compound	space group	case	functional	frequency at 50% cumulative lattice thermal conductivity [1/cm]	frequency at 90% cumulative lattice thermal conductivity [1/cm]
rhombohedral RbTbS2	R-3m	T/K = 300	r2SCAN+rVV10	57	106